{"compound": "Ga16Al15Si2As31", "space_group": "P1", "method": "derived from HSE06, and from the study of doping limits (r2SCAN, against HSE06's band edges)", "separation of the n-type and p-type Fermi-level pinning energies [eV]": 0.46}